DFT results

Compound & Space group & Theory & Result \\
\hline
hexagonal AlSr$_2$AsO$_6$ & P6$_3$mc & r²SCAN & unit cell volume (Z = 2) 228.6 Å³; volume per atom 11.43 Å³ \\
Ti2ZnGe3 & Amm2 & r²SCAN & volume of the unit cell 188.2 Å³; number of formula units Z 2; volume per atom 15.68 Å³ \\